First-principles data

When LaYZn2In2 (P-3m1) is calculated with r2SCAN, the unscreened plasma energy of free electrons is 3.44 eV, the least unscreened plasma energy over polarisations is 2.26 eV, the lowest plasmon is 12.10 eV, the sunlight absorbed by an opaque piece is 46 %, the daylight through a 10 nm film is 30 % and the width of hyperbolic range is 0.00 eV.